Hg$_3$AsSe$_4$Br (P6$_3$mc, hexagonal) was studied in r2SCAN+rVV10 and r2SCAN, where its largest longitudinal component of the piezoelectric stress tensor in any direction equals 0.16 C/m2, its maximum longitudinal piezoelectric coefficient d$_{33}$* equals 6.5 pC/N, its largest shear component of the piezoelectric strain tensor equals 5.4 pC/N, its absolute hydrostatic piezoelectric constant d$_h$ equals 5.3 pC/N, its largest longitudinal open-circuit electric field per unit uniaxial stress equals 68.8 mV m/N and its maximum piezoelectric coupling k² for the thickness mode equals 0.9 %.